DFT results

* copper germanide (Cu5Ge) (space group Cmmm), (100) surface, 7.3 Å thick film: hybrid DFT (HSE06) (remark: doubtful: it includes the strain energy of another functional's geometry) specific surface energy 1.26 J/m²
* AgCu3 intermetallic (space group P4/nmm), (100) surface, 8.2 Å thick film: MACE-MPA-0 (machine-learned potential) specific surface energy 1.20 J/m²
* manganese gallium bismuth phosphide (MnGa15Bi8P8) (space group C2), (22-1) surface: r2SCAN+rVV10 specific surface energy 0.71 J/m²
* strontium neodymium gallium oxide (SrNdGaO4) (space group I4mm), (110) surface: DFT (r2SCAN) specific surface energy 1.21 J/m²
* iridium indium oxide (IrIn2O6) (space group P42/mnm), (001) surface, 9.8 Å thick film: DFT-LDA (remark: doubtful: it includes the strain energy of another functional's geometry) specific surface energy 1.93 J/m²
* titanium gallium carbide (Ti3GaC) (space group Cmcm), (011) surface: DFT (PBEsol) specific surface energy 2.22 J/m²
* Ta3Os intermetallic (space group P4/mmm), (102) surface: DFT (r2SCAN) specific surface energy 2.86 J/m²
* yttrium magnesium carbide (Y4Mg2C) (space group Cmmm), (010) surface, Mg termination above Y: DFT (r2SCAN) specific surface energy 0.81 J/m²
* 1T-ZrTe2 (space group P-3m1), (0001) surface: r2SCAN+rVV10 specific surface energy 0.18 J/m²
* BaCu2 intermetallic (space group P6/mmm), (10-11) surface: r2SCAN+rVV10 specific surface energy 0.72 J/m²
* stishovite (silicon(IV) oxide), (100) surface, 8.4 Å thick film: MACE-MPA-0 (machine-learned potential) specific surface energy 0.98 J/m²; vs experiment: SiO2 (amorphous): mean surface energy 0.26 J/m² (siloxane (Si-O-Si) surface)
* BiTa3O9 (space group P21/m), (10-1) surface: DFT (r2SCAN) specific surface energy 0.81 J/m²